{"compound": "chalcopyrite CdP2Sn", "space_group": "I-42d", "system": "selenium dopant on a tin site, site fraction 1/8", "method": "r2SCAN", "energy of substitution [eV]": 2.58}
{"compound": "Ho2Mo2C3", "space_group": "C2/m", "method": "r2SCAN", "5d-projected local density of states at the Fermi level per eV per holmium atom": 0.20, "4d-projected local density of states at the Fermi level per eV per molybdenum atom": 0.37, "2p-projected local density of states at the Fermi level per eV per carbon atom": 0.082}
{"compound": "GdNi7O12", "space_group": "Im-3", "method": "r²SCAN+U", "EFG V_zz (Gd) [×10²¹ V/m²]": 0.00, "EFG V_zz (O) [×10²¹ V/m²]": -11.8, "O-site field-gradient asymmetry parameter": 0.31, "absolute value of eQV_zz/h at the oxygen nucleus [MHz]": 7.31, "highest O NQR frequency [MHz]": 2.15}
{"compound": "Ba2Pd4BiSb3", "space_group": "P-4m2", "method": "r²SCAN+rVV10", "mass density [g/cc]": 8.60}
{"compound": "trigonal SiO2 (10-10) on a Tm2O2S (01-11) substrate", "method": "r²SCAN+rVV10 with HSE06 band edges", "remark": "4f levels left out", "E_v(SiO2) - E_v(Tm2O2S) [eV]": -2.39, "E_c(SiO2) - E_c(Tm2O2S) [eV]": 1.34}
{"compound": "HgF2 (110) on a Ge (110) substrate, fit 2", "method": "r²SCAN+rVV10 with HSE06 band edges", "E_v(HgF2) - E_v(Ge) [eV]": -2.71, "E_c(HgF2) - E_c(Ge) [eV]": -0.900}
{"compound": "rhombohedral Al2O3 (0001) with a hexagonal C (0001) overlayer", "method": "r²SCAN+rVV10", "remark": "this method failed a lab check: work of separation", "interfacial work of separation [J m⁻²]": 0.504}
{"compound": "As3BrHg2", "space_group": "C2/c", "method": "r²SCAN+rVV10", "5d-projected electron count per Hg site in the occupied bands": 9.9, "occupied Hg 5d band centre relative to the VBM [eV]": -6.53, "4s-projected electron count per As site in the occupied bands": 1.8, "occupied As 4s band centre relative to the VBM [eV]": -10.56, "4p-projected electron count per As site in the occupied bands": 3.5, "4p-projected electron count per Br site in the occupied bands": 5.7}
{"compound": "Br2Cl4K2Pu", "space_group": "C2/m", "method": "r²SCAN+U", "cell volume per atom [Å³ per atom]": 32.8}
{"compound": "CuPtS2", "space_group": "P2_1", "method": "r²SCAN+rVV10", "cell volume per atom [Å³ per atom]": 17.3}
{"compound": "Be2CrF8Rb", "space_group": "R-3", "method": "r²SCAN+U shifted to the HSE06 gap", "direct optical absorption onset E_onset at 1 μm⁻¹ [eV]": 6.18, "calculated absorption threshold measured from the band-gap energy [eV]": 0.13, "direct optical absorption onset E_onset at 10 μm⁻¹ [eV]": 7.34, "α_dir(589 nm) [per μm]": 0.00, "theoretical maximum power conversion efficiency of a 0.5 μm thick solar cell from direct absorption [%]": 0.0}
{"compound": "Cs8P2S", "space_group": "Immm", "method": "r²SCAN+rVV10 shifted to the HSE06 gap", "RI (long-wavelength limit)": 2.45, "ion-clamped dielectric constant": 6.01, "n(589 nm)": 3.01, "long-wavelength birefringence": 0.115, "birefringence at 589 nm": 1.261, "direct optical absorption onset E_onset at 1 μm⁻¹ [eV]": 1.63}
{"compound": "Mo2SSe5W", "space_group": "Cm", "system": "two-dimensional structure, 1-layer", "method": "HSE06+D3", "cleaving energy [J m⁻²]": 0.35}
{"compound": "zircon GdO4V", "method": "vdW-DF2", "formation energy [eV atom⁻¹]": -3.36}
{"compound": "Cl2N4Sr4W", "space_group": "P2_1/m", "method": "r²SCAN shifted to the HSE06 gap", "RI (long-wavelength limit)": 2.02, "ion-clamped dielectric constant": 4.09, "n(589 nm)": 2.09, "long-wavelength birefringence": 0.040, "birefringence at 589 nm": 0.046, "V-number": 19}
{"compound": "BiCr2O6Sr", "space_group": "P1", "method": "HSE06", "calculated energy band gap [eV]": 1.68}